First-principles data

compound & symmetry & case & method & cleavage energy [meV/Å²] & tensile surface stress averaged over directions [N/m] \\
\hline
MnNbS5 & P21/m & (100) surface, ending in S over S, S and Nb & r2SCAN+rVV10 & 22.2 & 0.0 \\